[PBEsol] lithium hexafluoroarsenate(V) [R3̄, #148]: C33 = 56.86 GPa, C44 = 20.91 GPa, ν_VRH = 0.136, longitudinal wave speed cL in a polycrystal = 3.509 km/s, S-wave velocity of the polycrystalline material = 2.277 km/s, elastic Debye temperature θD = 325.2 K
[r2SCAN, of the electrons alone, at long wavelengths] Ac2 Sn1 Te5 Tl2 [Cm, #8]: birefringence = 0.091, refractive index (RI) = 3.132
[PBE] Ni3Pt [Fm-3m]: magnetic moment per atom = 0.5 μB/atom; vs experiment: Ni0.75Pt0.25 (alloy): saturation moment per atom 0.44 μB
[HSE06] Al1 Cl6 Cu1 Mg1 [P1, #1]: calculated bandgap = 4.3 eV
[PBEsol] Cs1 La2 Te3 [R3m, #160]: ρ(300 K) for 8 nm × 8 nm wire = 76.1 μΩ cm
[r2SCAN] BaTl3 [Pm-3m]: formation enthalpy = -0.3 eV atom⁻¹
[r2SCAN] Ac2 Ga5 Hg2 In1 [P4̄m2, #115]: cell volume per atom = 23 Å³ per atom
[PET-MAD-S 1.6 (machine-learned potential)] gamma titanium monoaluminide, under biaxial strain of +3% in the (001) plane, other dimensions fixed: min. optical phonon freq. at Γ (imag. as negative) = 268.7 cm^-1